DFT results

Compound & Theory & Surface energy [J/m^2] \\
\hline
NiAs-type TiAs (10-10) & PBEsol & 1.4 \\